Crystal  Space group  Method  Result
hexagonal Be2AlN2Cl  P-6m2  GGA-PBE  volume of the conventional unit cell (Z = 1) 57.65 Å³
Ti7O11  C2/m  r²SCAN  unit-cell volume 380.2 Å³; number of atoms in the cell 36; volume per atom 10.56 Å³